* rhombohedral Mg₂ZrSnO₆ [R3, No. 146], p-type conduction: r2SCAN + spin-orbit coupling (remark: The holes are so heavy that they may hop rather than move in bands, which the calculation assumes) thermopower at 900 K for a doping level of 1e+18 cm⁻³ 919 μV/K, thermopower at 900 K for a doping level of 1e+19 cm⁻³ 721 μV/K, thermopower at 900 K for a doping level of 1e+20 cm⁻³ 523 μV/K, thermopower at 900 K for a doping level of 1e+21 cm⁻³ 324 μV/K
* monoclinic Cu₂HfS₃ [P2₁/m, No. 11], p-type conduction: r2SCAN + spin-orbit coupling (remark: The undoped crystal's own electrons and holes change the coefficient by 10 μV/K or more up to 10¹⁸ per cm³ at 600 K and up to 10¹⁹ at 900 K, and the second set's often at heavier doping and lower temperature too. Those values hang on the gap, and on giving electrons and holes the same relaxation time. r2SCAN usually makes a gap too narrow) thermopower at 900 K for a doping level of 1e+18 cm⁻³ 74 μV/K, thermopower at 900 K for a doping level of 1e+19 cm⁻³ 382 μV/K, thermopower at 900 K for a doping level of 1e+20 cm⁻³ 292 μV/K, thermopower at 900 K for a doping level of 1e+21 cm⁻³ 142 μV/K
* monoclinic GaAl₂Te₃ [C2/m, No. 12], p-type conduction: r2SCAN + spin-orbit coupling thermopower at 900 K for a doping level of 1e+18 cm⁻³ 643 μV/K, thermopower at 900 K for a doping level of 1e+19 cm⁻³ 445 μV/K, thermopower at 900 K for a doping level of 1e+20 cm⁻³ 251 μV/K, thermopower at 900 K for a doping level of 1e+21 cm⁻³ 87 μV/K
* orthorhombic scandium(III) selenide (Sc₂Se₃) [Fddd, No. 70], p-type conduction: r2SCAN + spin-orbit coupling (remark: The undoped crystal's own electrons and holes change the coefficient by 10 μV/K or more up to 10¹⁸ per cm³ at 900 K, and the second set's often at heavier doping and lower temperature too. Those values hang on the gap, and on giving electrons and holes the same relaxation time. r2SCAN usually makes a gap too narrow. HSE06 gives these bands a gap of 1.30 eV) thermopower at 900 K for a doping level of 1e+18 cm⁻³ 320 μV/K, thermopower at 900 K for a doping level of 1e+19 cm⁻³ 394 μV/K, thermopower at 900 K for a doping level of 1e+20 cm⁻³ 210 μV/K, thermopower at 900 K for a doping level of 1e+21 cm⁻³ 72 μV/K
* hexagonal Ba₂Zn₂Bi₂O [P6₃/mmc, No. 194], p-type conduction: r2SCAN + spin-orbit coupling (remark: The undoped crystal's own electrons and holes change the coefficient by 10 μV/K or more up to 10¹⁸ per cm³ at 300 K, up to 10¹⁹ at 600 K and up to 10²⁰ at 900 K, and the second set's often at heavier doping and lower temperature too. Those values, of which some even have their sign reversed, hang on the gap, and on giving electrons and holes the same relaxation time. r2SCAN can close a real gap) thermopower at 900 K for a doping level of 1e+18 cm⁻³ -67 μV/K, thermopower at 900 K for a doping level of 1e+20 cm⁻³ 120 μV/K
* LiScGeO4 [Pnma], electrons: r2SCAN + spin-orbit coupling thermopower at 900 K for a doping level of 1e+18 cm⁻³ -600 μV/K, thermopower at 900 K for a doping level of 1e+19 cm⁻³ -403 μV/K, thermopower at 900 K for a doping level of 1e+20 cm⁻³ -218 μV/K, thermopower at 900 K for a doping level of 1e+21 cm⁻³ -98 μV/K
* monoclinic Zn(NO₃)₂·2H₂O [P2₁/c, No. 14], p-type conduction: r2SCAN + spin-orbit coupling thermopower at 900 K for a doping level of 1e+18 cm⁻³ 780 μV/K, thermopower at 900 K for a doping level of 1e+19 cm⁻³ 581 μV/K, thermopower at 900 K for a doping level of 1e+20 cm⁻³ 383 μV/K, thermopower at 900 K for a doping level of 1e+21 cm⁻³ 188 μV/K
* Na2SeO4 [Fddd], electrons: HSE06 + spin-orbit coupling thermopower at 900 K for a doping level of 1e+18 cm⁻³ -551 μV/K, thermopower at 900 K for a doping level of 1e+19 cm⁻³ -354 μV/K, thermopower at 900 K for a doping level of 1e+20 cm⁻³ -169 μV/K
* cubic Mg₄P₆N₁₂Se [I4̄3m, No. 217], p-type conduction: r2SCAN + spin-orbit coupling (remark: The holes are so heavy that they may hop rather than move in bands, which the calculation assumes) thermopower at 900 K for a doping level of 1e+18 cm⁻³ 879 μV/K, thermopower at 900 K for a doping level of 1e+19 cm⁻³ 681 μV/K, thermopower at 900 K for a doping level of 1e+20 cm⁻³ 482 μV/K, thermopower at 900 K for a doping level of 1e+21 cm⁻³ 283 μV/K
* langasite-type La₃Ga₅SnO₁₄, conduction electrons: HSE06 + spin-orbit coupling thermopower at 900 K for a doping level of 1e+18 cm⁻³ -522 μV/K, thermopower at 900 K for a doping level of 1e+19 cm⁻³ -326 μV/K, thermopower at 900 K for a doping level of 1e+20 cm⁻³ -146 μV/K
* tetragonal B₂CS [I4̄2d, No. 122], p-type conduction: r2SCAN + spin-orbit coupling thermopower at 900 K for a doping level of 1e+18 cm⁻³ 633 μV/K, thermopower at 900 K for a doping level of 1e+19 cm⁻³ 436 μV/K, thermopower at 900 K for a doping level of 1e+20 cm⁻³ 246 μV/K, thermopower at 900 K for a doping level of 1e+21 cm⁻³ 104 μV/K
* pyrite-type OsS2 [Pa-3], electrons: HSE06 + spin-orbit coupling thermopower at 900 K for a doping level of 1e+18 cm⁻³ -310 μV/K, thermopower at 900 K for a doping level of 1e+19 cm⁻³ -263 μV/K, thermopower at 900 K for a doping level of 1e+20 cm⁻³ -108 μV/K
* Sr2CaAs2 [Ibam], electrons: HSE06 + spin-orbit coupling thermopower at 900 K for a doping level of 1e+18 cm⁻³ -513 μV/K, thermopower at 900 K for a doping level of 1e+19 cm⁻³ -324 μV/K, thermopower at 900 K for a doping level of 1e+20 cm⁻³ -186 μV/K, thermopower at 900 K for a doping level of 1e+21 cm⁻³ -106 μV/K
* tetragonal GaTiSbO₆ [P4₂nm, No. 102], conduction electrons: HSE06 + spin-orbit coupling thermopower at 900 K for a doping level of 1e+18 cm⁻³ -674 μV/K, thermopower at 900 K for a doping level of 1e+19 cm⁻³ -477 μV/K, thermopower at 900 K for a doping level of 1e+20 cm⁻³ -284 μV/K, thermopower at 900 K for a doping level of 1e+21 cm⁻³ -127 μV/K
* orthorhombic Ba₂SrSnO [Imma, No. 74], p-type conduction: HSE06 + spin-orbit coupling thermopower at 900 K for a doping level of 1e+18 cm⁻³ 15 μV/K, thermopower at 900 K for a doping level of 1e+19 cm⁻³ 35 μV/K, thermopower at 900 K for a doping level of 1e+20 cm⁻³ 105 μV/K
* tetragonal Ba₂AgCuS₂F₂ [P4̄m2, No. 115], p-type conduction: HSE06 + spin-orbit coupling thermopower at 900 K for a doping level of 1e+18 cm⁻³ 726 μV/K, thermopower at 900 K for a doping level of 1e+19 cm⁻³ 528 μV/K, thermopower at 900 K for a doping level of 1e+20 cm⁻³ 329 μV/K, thermopower at 900 K for a doping level of 1e+21 cm⁻³ 135 μV/K
* monoclinic SrTi(AsO₄)₂ [C2/m, No. 12], conduction electrons: HSE06 + spin-orbit coupling thermopower at 900 K for a doping level of 1e+18 cm⁻³ -704 μV/K, thermopower at 900 K for a doping level of 1e+19 cm⁻³ -506 μV/K, thermopower at 900 K for a doping level of 1e+20 cm⁻³ -308 μV/K, thermopower at 900 K for a doping level of 1e+21 cm⁻³ -122 μV/K
* Ag2Cu2TiS4 [I-42m], holes: r2SCAN + spin-orbit coupling thermopower at 900 K for a doping level of 1e+18 cm⁻³ 780 μV/K, thermopower at 900 K for a doping level of 1e+19 cm⁻³ 582 μV/K, thermopower at 900 K for a doping level of 1e+20 cm⁻³ 385 μV/K, thermopower at 900 K for a doping level of 1e+21 cm⁻³ 199 μV/K
* rhombohedral ordered Cd₀.₂Zn₀.₈Se [R3m, No. 160], conduction electrons: r2SCAN + spin-orbit coupling thermopower at 900 K for a doping level of 1e+18 cm⁻³ -372 μV/K, thermopower at 900 K for a doping level of 1e+19 cm⁻³ -188 μV/K, thermopower at 900 K for a doping level of 1e+20 cm⁻³ -61 μV/K
* rhombohedral HfZnPN [R3̄m, No. 166], conduction electrons: r2SCAN + spin-orbit coupling (remark: The undoped crystal's own electrons and holes change the coefficient by 10 μV/K or more up to 10¹⁹ per cm³ at 600 K and up to 10²⁰ at 900 K, and the second set's often at heavier doping and lower temperature too. Those values, of which some even have their sign reversed, hang on the gap, and on giving electrons and holes the same relaxation time. r2SCAN usually makes a gap too narrow. HSE06 gives these bands a gap of 0.78 eV) thermopower at 900 K for a doping level of 1e+18 cm⁻³ 63 μV/K, thermopower at 900 K for a doping level of 1e+19 cm⁻³ -25 μV/K, thermopower at 900 K for a doping level of 1e+20 cm⁻³ -259 μV/K, thermopower at 900 K for a doping level of 1e+21 cm⁻³ -104 μV/K
* Mg3PtO2(BO3)2 [C2/m], electrons: HSE06 + spin-orbit coupling (remark: The electrons are so heavy that they may hop rather than move in bands, which the calculation assumes) thermopower at 900 K for a doping level of 1e+18 cm⁻³ -848 μV/K, thermopower at 900 K for a doping level of 1e+19 cm⁻³ -650 μV/K, thermopower at 900 K for a doping level of 1e+20 cm⁻³ -451 μV/K, thermopower at 900 K for a doping level of 1e+21 cm⁻³ -250 μV/K
* SC16 cuprous chloride, conduction electrons: HSE06 + spin-orbit coupling thermopower at 900 K for a doping level of 1e+18 cm⁻³ -482 μV/K, thermopower at 900 K for a doping level of 1e+19 cm⁻³ -288 μV/K, thermopower at 900 K for a doping level of 1e+20 cm⁻³ -118 μV/K
* orthorhombic ruthenium tetracarbonyl (RuC₄O₄) [Ibam, No. 72], conduction electrons: HSE06 + spin-orbit coupling thermopower at 900 K for a doping level of 1e+18 cm⁻³ -821 μV/K, thermopower at 900 K for a doping level of 1e+19 cm⁻³ -623 μV/K, thermopower at 900 K for a doping level of 1e+20 cm⁻³ -424 μV/K, thermopower at 900 K for a doping level of 1e+21 cm⁻³ -227 μV/K
* monoclinic FePTe [P2₁/c, No. 14], p-type conduction: r2SCAN + spin-orbit coupling (remark: The undoped crystal's own electrons and holes change the coefficient by 10 μV/K or more up to 10¹⁹ per cm³ at 900 K, and the second set's often at heavier doping and lower temperature too. Those values, of which some even have their sign reversed, hang on the gap, and on giving electrons and holes the same relaxation time. r2SCAN usually makes a gap too narrow) thermopower at 900 K for a doping level of 1e+18 cm⁻³ -198 μV/K, thermopower at 900 K for a doping level of 1e+19 cm⁻³ 437 μV/K, thermopower at 900 K for a doping level of 1e+20 cm⁻³ 447 μV/K, thermopower at 900 K for a doping level of 1e+21 cm⁻³ 253 μV/K